Calculated properties

crystal; symmetry; system; method; remark; energy of formation [eV]
VWO₄; Cmmm; neutral vanadium-site vacancy (v_V), V-rich growth conditions; r²SCAN+U; -; 4.70
La₂Pd₃AuAs₄; P4̄m2; neutral As-site vacancy (V_As) (site 3 of 3), 30-atom supercell, referenced to the pure elements; HSE; doubtful: it includes the strain energy of another functional's geometry; 2.13
ZrAu₄; Pnma; neutral Au-site vacancy (V_Au), 4c site (0.18, 0.25, 0.7), under Au-rich conditions; r²SCAN; -; 0.58
ZrNbRh₆; P6₃/mmc; neutral Nb-site vacancy (V_Nb), 48-atom supercell, referenced to the pure elements; SevenNet-0 (machine-learned potential); -; 3.72
YMnGe; Pnma; neutral Y-site vacancy (V_Y), 24-atom supercell, referenced to the pure elements; r²SCAN; -; 3.05
Pb₂AlTaO₆; Fm3̄m; neutral O self-interstitial (Oᵢ), 30-atom supercell, referenced to the pure elements; r²SCAN; -; 2.05
KLiBr2; Cmcm; neutral Li vacancy, 32-atom cell, from the pure elements; PET-OMat-S (machine-learned potential); -; 3.11
BaGeP₂; I4̄2d; neutral P-site vacancy (V_P), 32-atom supercell, referenced to the pure elements; SOGGA; doubtful: it includes the strain energy of another functional's geometry; 1.27
Hf₃Fe₂Ni; P4/mmm; neutral Hf-site vacancy (V_Hf) (next to 8 Fe), 24-atom supercell, referenced to the pure elements; LDA; doubtful: it includes the strain energy of another functional's geometry; 4.14
Ti₄WIn₃; P4/mmm; neutral In-on-W antisite defect (In_W), 32-atom supercell, referenced to the pure elements; GGA-PBEsol; -; 0.30
Y₄C₇; P2₁/c; neutral Y-site vacancy (V_Y), Wyckoff position 4e at (0.13, 0.2, 0.79), Y-rich limit; r²SCAN; -; 5.09
MAX-phase Ti₂GaC; -; neutral Ga-site vacancy (V_Ga), Ga-rich growth conditions; r²SCAN; -; 2.81
Sc₂IrAl; Fm3̄m; neutral Sc-site vacancy (V_Sc), 32-atom supercell, referenced to the pure elements; HSE; doubtful: it includes the strain energy of another functional's geometry; 1.13
Sc₆Sb₂P; P6̄2m; neutral Sc self-interstitial (Scᵢ), 27-atom supercell, referenced to the pure elements; SevenNet-l3i5 (machine-learned potential); -; 2.16
Sc₂Rh₆B; Fm3̄m; neutral Rh-on-Sc antisite defect (Rh_Sc), 36-atom supercell, referenced to the pure elements; GGA-PBEsol; doubtful; 3.54
silicon monosulfide (SiS); -; neutral S-on-Si antisite defect (S_Si) in a sheet, 48-atom simulation cell, Si-rich chemical potentials; r²SCAN; -; 3.71